DFT results

According to DFT-r2SCAN, Be2 Li1 Pd1 (F-43m, no. 216) has a net moment of 0.00 μB/atom.

According to DFT-r2SCAN, B6 Co21 Os2 (Fm-3m, no. 225) (remark: the magnetic order is undecided) has a net moment of 0.98 μB/atom.

At the DFT-r2SCAN level, Ta3NbGa2C2 (P3m1) shows a net moment of 0.00 μB/atom.

At the DFT-r2SCAN level, K1 La1 O2 (R-3m, no. 166) shows a net moment of 0.00 μB/atom.

At the DFT-PBEsol level, Na2PbMgO4 (P2/m) shows a net moment of 0.00 μB/atom.

According to r2SCAN+rVV10, AgGaP2S6 (P2/c) has a net moment of 0.00 μB/atom.

According to r2SCAN+rVV10, I1 Ni4 Y4 (Immm, no. 71) has a net moment of 0.00 μB/atom.

At the r2SCAN+U+rVV10 level, BaSr2NiO4 (Immm) shows a net moment of 0.00 μB/atom.